DFT results

| formula | symmetry | case | measured | functional | result |
|---|---|---|---|---|---|
| RbAuBr4 | P21/c | gap: HSE06, wavelength: 589, thickness: 500 | RbAuBr4 (phase not stated): refractive index 1.968 (at 589 nm, least principal value) | an independent-particle absorption spectrum (r2SCAN+rVV10, shifted to HSE06's gap) | theoretical height of the onset of absorption above the band gap 0.12 eV; spread of the onset of absorption between polarisations 0.04 eV; absorption coefficient at 589 nm 0.00 per μm; limiting solar efficiency of a film 500 nm thick 11.0 %; refractive index at 589 nm 2.43; birefringence at 589 nm 0.368 |
| TaV3B4 | Pmm2, no. 25 | - | - | PBE | shear modulus 219.9 GPa; Young's modulus 520 GPa |
| KPt4Sn2 | I4/mcm, no. 140 | - | - | PBE | density 11.84 g/cm³; cohesive energy 4.55 eV/atom; states at Fermi level 0.39 per eV per atom |
| Rb2CuScCl6 | Fm-3m, no. 225 | - | - | r2SCAN+rVV10 | density 3.31 g/cm³; energy above competing phases 16 meV/atom; cohesive energy 3.88 eV/atom |
| KSnAs | P63mc, no. 186 | - | - | rev-vdW-DF2 | lowest optical phonon at the zone centre (negative if imaginary) 37.66 cm⁻¹ |
| BaCdBiP | P4/nmm, no. 129 | - | - | r2SCAN+rVV10 | plasmonic quality −ε1/ε2 at 633 nm 0.00 |
| LiScAl6 | Fm-3m, no. 225 | - | - | PBEsol | logarithmic mean energy of the phonons that couple 26.8 meV; London penetration depth without defects 37 nm; coherence length without defects 6656 nm; product of λ and the phonons' mean square energy 304 meV² |
| NaAgSe | F-43m, no. 216 | - | - | r²SCAN | energy of formation -0.69 eV/atom |